Calculated properties

[Eliashberg theory (on r2SCAN's linear response, with PBEsol's spin-orbit correction)] Th3IrSe2 (#71), spin-orbit: if heavy: isotropic Eliashberg Tc (r2SCAN, SOC-corrected where applicable) = 0.0 K, anisotropic Eliashberg Tc (r2SCAN, with any spin-orbit correction) = 0.0 K, electron-phonon coupling parameter λel-ph = 0.34, ω_log = 9.9 meV, r2SCAN electronic specific heat coefficient γ, including any spin-orbit correction = 12.85 mJ/(mol K²), λ⟨ω²⟩ (r2SCAN, with any SOC correction) = 45 meV²